{"compound": "Sc₂NbMn₅B₂", "space_group": "P4/mbm", "method": "DFT (r2SCAN)", "cell volume (Z = 2) [Å³]": 264.0}
{"compound": "InGa₄Sb₅", "space_group": "R3m", "method": "DFT-PBEsol", "unit cell volume (hexagonal axes) [Å³]": 893.5, "number of atoms in the cell": 30}
{"compound": "NaFeSiF₇", "space_group": "C2/m", "method": "DFT (r2SCAN)", "cell volume [Å³]": 534.0, "number of formula units Z": 4}
{"compound": "olivine-type Fe₂SiSe₄", "method": "r2SCAN+rVV10", "unit cell volume [Å³]": 586.0, "number of formula units Z": 4}
{"compound": "TlRbHgTe", "space_group": "F4̄3m", "method": "WC", "unit cell volume [Å³]": 536.4, "number of atoms in the cell": 16, "volume per atom [Å³]": 33.52}
{"compound": "RuCuAl4", "space_group": "P4/mmm", "method": "DFT (r2SCAN)", "unit cell volume [Å³]": 98.69, "number of formula units Z": 1, "volume per atom [Å³]": 16.45}
{"compound": "Cl", "space_group": "I-43m", "method": "HSE06+D3", "remark": "doubtful: two programs disagree under rev-vdW-DF2", "cell volume V (16 atoms) [Å³]": 873.1}
{"compound": "Ca₃SnCl₂", "space_group": "Immm", "method": "r2SCAN+rVV10", "volume of the conventional unit cell (12 atoms) [Å³]": 340.0}
{"compound": "Cu", "space_group": "Fm3̄m", "method": "MACE-MPA-0 (machine-learned potential)", "unit-cell volume (4 atoms) [Å³]": 48.22}
{"compound": "Ni₂Cu₅", "space_group": "C2/c", "method": "EAM (force field)", "unit cell volume (Z = 4) [Å³]": 329.3}
{"compound": "PrMnCo₄", "space_group": "P6̄m2", "method": "DFT (r2SCAN)", "unit cell volume [Å³]": 89.70, "number of atoms in the cell": 6, "volume per atom [Å³]": 14.95}
{"compound": "SrYO₂I", "space_group": "I4mm", "method": "DFT (r2SCAN)", "unit cell volume [Å³]": 227.4, "number of formula units Z": 2}
{"compound": "BiB7O12", "space_group": "P1", "method": "DFT (r2SCAN)", "cell volume V (20 atoms) [Å³]": 232.8}
{"compound": "ScNb₂Co₉", "space_group": "R3̄m", "method": "DFT (r2SCAN)", "unit cell volume (hexagonal axes, Z = 3) [Å³]": 463.3, "volume per atom [Å³]": 12.87}
{"compound": "La₃FeAl₂O₉", "space_group": "P3̄m1", "method": "DFT-PBE", "volume of the conventional unit cell [Å³]": 173.2, "number of formula units Z": 1, "volume per atom [Å³]": 11.55}
{"compound": "CaIrPb₂", "space_group": "Cmcm", "method": "HSEsol", "unit cell volume (16 atoms) [Å³]": 373.7}
{"compound": "AlB2-type HoB₂", "method": "DFT (r2SCAN)", "unit-cell volume [Å³]": 35.57, "number of atoms in the cell": 3, "volume per atom [Å³]": 11.86}
{"compound": "IrPtZn₂", "space_group": "P4/mmm", "method": "DFT (r2SCAN)", "cell volume (4 atoms) [Å³]": 55.16}
{"compound": "Ba₂Sr₃P₃H", "space_group": "Cm", "method": "r2SCAN+rVV10", "unit-cell volume (36 atoms) [Å³]": 1037}
{"compound": "LaTaP2Br2", "space_group": "R-3m", "method": "DFT-PBE", "unit-cell volume (hexagonal axes) [Å³]": 448.8, "number of formula units Z": 3}
{"compound": "Co3NiSb3As5", "space_group": "Pm", "method": "PET-OMat-S (machine-learned potential)", "unit cell volume (Z = 1) [Å³]": 213.4}
{"compound": "Mo2Pt", "space_group": "R32", "method": "DFT-PBEsol", "unit cell volume (hexagonal axes, 18 atoms) [Å³]": 270.8}
{"compound": "CuAl", "space_group": "P4/mmm", "method": "DFT (r2SCAN)", "conventional cell volume [Å³]": 26.05, "number of formula units Z": 1}
{"compound": "La2Cu2Br", "space_group": "P-6m2", "method": "DFT (r2SCAN)", "volume of the unit cell [Å³]": 130.3, "number of atoms in the cell": 5}
{"compound": "Sr2OPo", "space_group": "P4/nmm", "method": "DFT (LDA)", "unit-cell volume [Å³]": 210.0, "number of atoms in the cell": 8}
{"compound": "MgLa₂InN", "space_group": "P4/mmm", "method": "SevenNet-l3i5 (machine-learned potential)", "unit cell volume [Å³]": 120.5, "number of formula units Z": 1}
{"compound": "Ti2Cr4Ga3C3", "space_group": "C2/c", "method": "DFT (r2SCAN)", "cell volume V (48 atoms) [Å³]": 576.5}
{"compound": "Sc₅CoPt₂In₂", "space_group": "P4/mbm", "method": "DFT (r2SCAN)", "unit cell volume (20 atoms) [Å³]": 403.2, "volume per atom [Å³]": 20.16}
{"compound": "Fe₄Co₃Ni", "space_group": "P4/mmm", "method": "MACE-MPA-0 (machine-learned potential)", "volume of the unit cell [Å³]": 93.49, "number of atoms in the cell": 8}
{"compound": "Hf₅Mo₄", "space_group": "P3̄m1", "method": "PET-OMat-S (machine-learned potential)", "unit cell volume [Å³]": 170.6, "number of formula units Z": 1}
{"compound": "Cs₂PtH₆", "space_group": "Fm3̄m", "method": "DFT (LDA)", "volume of the conventional unit cell [Å³]": 655.5, "number of atoms in the cell": 36}
{"compound": "HgZn₂Te₃", "space_group": "P3m1", "method": "DFT-PBEsol", "unit cell volume (6 atoms) [Å³]": 180.1, "volume per atom [Å³]": 30.02}